DFT results

In experiments on Nb2C (Co2N type), the formation enthalpy is -44.5 kcal/mol (298 K).
Q: What does MS2 give for α-niobium hemicarbide (Pnma)?
A: The ΔE_f is -0.52 eV atom⁻¹.

Q: What does r²SCAN give for hexagonal TmNb₃MoS₈ (P6₃/mmc)?
A: The ΔE_f is -1.46 eV atom⁻¹.

Task: estimate the r2SCAN+rVV10 result for monoclinic Bi₂OF₄ (C2/c).
Answer: ΔE_f -2.40 eV atom⁻¹

Q: What does r2SCAN+rVV10 give for (C4H10O2N)Cl·H2O (P1)?
A: The ΔE_f is -0.57 eV atom⁻¹.